Computed values

In<sub>3</sub>GaSe<sub>3</sub>S in Pm, isolated sheet, number of layers: 2 by rVV10 → cleavage energy 0.34 J/m2
Mo<sub>5</sub>Ge<sub>3</sub> in I4/mcm, -0.75% axial strain in the [110] direction by HSE06 hybrid DFT → density of states within about 0.4 eV of the Fermi level 0.497 states/eV per atom
Ba<sub>2</sub>AmTaO<sub>6</sub> in R-3 by r2SCAN meta-GGA → calculated least direct gap 0.75 eV, calculated band gap with spin-orbit coupling 0.35 eV
La<sub>2</sub>Cu<sub>4</sub>Ge<sub>3</sub>Si in P-4m2 by r2SCAN meta-GGA → colour CIELAB (L*) 76, colour CIELAB (a*) 0.00, colour CIELAB (b*) 0.00, colour CIELAB (C*) 0.00
SrCdP<sub>4</sub>O<sub>12</sub> in P2<sub>1</sub>/c by r2SCAN meta-GGA → mean Bader basin volume (Sr) 17.4 Å³, mean Bader basin volume (Cd) 14.9 Å³, mean Bader basin volume (P) 2.8 Å³, mean Bader basin volume (O) 16.0 Å³
Cu<sub>3</sub>TeS<sub>2</sub> in C2/m by r2SCAN meta-GGA → states at Fermi level with spin-orbit coupling 0.53 per eV per atom
La<sub>2</sub>ZnIn<sub>3</sub> in Cm by SevenNet-0 (machine-learned potential) (remark: without LO-TO splitting) → top optical phonon 137 cm-1
alpha-Al<sub>2</sub>O<sub>3</sub>, defect pair of interstitial O and a Si substitutional on Al by HSE06 hybrid DFT → metastable transition level above valence band (-2/-3) 7.32 eV, metastable transition level below conduction band (-2/-3) 0.79 eV
C18H16BrNO4 in P21 by r2SCAN+rVV10 → electron density of states mass 13 m_e, effective density of conduction states at 300 K 1.2e+21 per cm³, distance to the next conduction band 0.00 eV, hole mass 26 m_e, hole density of states mass 19 m_e, effective density of valence states at 300 K 2.1e+21 per cm³
Si→Sb substitution at the HfSi<sub>2</sub>(010)/Si(001) junction interface, 1.69·10¹⁴ at./cm² by r2SCAN meta-GGA (remark: an idealized interface; this method failed its lab check) → electron barrier 0.10 eV, hole barrier 0.68 eV
LaY<sub>2</sub>O<sub>4</sub> in Cmcm, (001)-plane biaxial strain: -0.75% by GGA-PBEsol → volume 14.3 Å³/atom
NaLiTiF<sub>6</sub> in P312 by PET-MAD-S 1.6 (machine-learned potential) → volume 11.4 Å³/atom
KHg6 in Pnma by r2SCAN meta-GGA → energy of formation -0.18 eV/atom
C12H11BrN2O in P-1 by r2SCAN+rVV10 → electrons per atom (filled shells, C 2p) 2.8, band centre from the valence band top (filled shells, C 2p) -5.08 eV, electrons per atom (filled shells, H 1s) 0.7, band centre from the valence band top (filled shells, H 1s) -5.52 eV, electrons per atom (filled shells, O 2p) 4.0, band centre from the valence band top (filled shells, O 2p) -5.33 eV
InSiTe<sub>3</sub> in P-31m, As substitutional on Te by r2SCAN+rVV10 with HSE06 band edges → transition level above valence band (0/-1) 0.02 eV, transition level below conduction band (0/-1) 0.93 eV
Yb<sub>3</sub>Si<sub>5</sub> in contact with AlGaAs<sub>2</sub>(001) by r2SCAN with HSE06 band edges (remark: this method failed a lab check: a barrier's change between two contacts on one III–V crystal; this method failed a lab check: a barrier's change between two nitrides or other such compounds on Si or Ge) → electron barrier 0.316 eV, hole barrier 1.42 eV